DFT results

formula & symmetry & system & method & remark & result & experiment \\
\hline
Na$_{3}$Sn$_{2}$ClF$_{6}$ & #167 & - & r2SCAN shifted to the HSE06 gap & - & refractive index at long wavelengths 1.71; electronic permittivity 2.94; refractive index at 589 nm 1.77; birefringence at long wavelengths 0.147; birefringence at 589 nm 0.189; Abbe number 18 & - \\
C12H12CoS & C2 & - & HSE06 & - & calculated least direct gap 2.26 eV; calculated band gap with spin-orbit coupling 2.17 eV & - \\
monoclinic vanadium dioxide & #14 & - & r2SCAN+U & - & density 4.66 g/cm³; energy above competing phases -17 meV/atom & density = 4.65 g/cm³ \\
V6Mo5Fe & Immm & - & r²SCAN & - & electrons per atom (filled shells, V 3d) 3.9; band centre from the Fermi level (filled shells, V 3d) -1.76 eV; electrons per atom (filled shells, Mo 4d) 5.4; band centre from the Fermi level (filled shells, Mo 4d) -2.27 eV; electrons per atom (filled shells, Fe 3d) 6.7; band centre from the Fermi level (filled shells, Fe 3d) -2.40 eV & - \\
LiSr$_{2}$AuO$_{4}$ & #123 & +2% biaxial strain in the (001) plane, other dimensions held & WC & - & hole mass (harmonic mean over directions) 1.331 m_e & - \\
MnFeNiAl & #216 & - & r²SCAN & - & elastic constant (C11) 242 GPa; elastic constant (C12) 131 GPa; elastic constant (C44) 142 GPa & - \\
HfZr$_{3}$Se$_{4}$Te$_{4}$ & #8 & - & rMS-RPBEl & doubtful: it includes the strain energy of another functional's geometry & formation energy -1.09 eV per atom & - \\
Ca$_{2}$CuZn$_{3}$ & #69 & - & r²SCAN & - & reflectance (450 nm) 74 %; reflectance (550 nm) 68 %; reflectance (633 nm) 68 %; reflectance (650 nm) 70 % & - \\
cesium hexafluoroplatinate(IV) & #164 & +2.25% shear strain between [1-100] and [11-20] & B3LYP & - & calculated band gap 5.03 eV & - \\
RbCu4Se3 & P4/mmm & - & r²SCAN & - & states at the Fermi level 0.39 per eV per atom & - \\
B2 rhodium aluminide & - & -2% biaxial strain in the (111) plane & SCAN & - & density of states within about 0.2 eV of the Fermi level 0.222 states/eV per atom; mean Fermi velocity 6.247 10⁵ m/s; energy relative to the unstrained cell 15.29 meV/atom; mean in-plane stress, positive in tension -9.537 GPa & - \\
La$_{6}$Ag$_{5}$Al & - & (010) film, about 8 Å thick ({110} on the underlying cubic axes) & PBEsol+D3(BJ) & - & work function 3.08 eV & - \\
Ag$_{3}$SeF & #14 & - & r²SCAN & - & field gradient Vzz (Se) 13.9 ×10²¹ V/m²; field gradient's asymmetry (Se) 0.86; field gradient Vzz (F) 6.16 ×10²¹ V/m²; field gradient's asymmetry (F) 0.60 & - \\
NbMnCoIr & Pmmm & - & r2SCAN + SOC & - & orbital moments (spins along b, Co) 0.051 μB & - \\
zircon-type scandium vanadate & - & vanadium self-interstitial & HSE06 & further charges may be stable & transition level above valence band (+2/+1) 2.82 eV; transition level below conduction band (+2/+1) 1.42 eV & - \\
CsBrF & #139 & (001) face, F-terminated, with Cs beneath, from the bulk band edges & r2SCAN+rVV10 & - & surface electron affinity 2.57 eV & - \\